Simulation summary

| formula | symmetry | method | cell volume V [Å³] | number of formula units Z |
|---|---|---|---|---|
| NiCu4O5 | No. 12 | r²SCAN | 197.4 | 2 |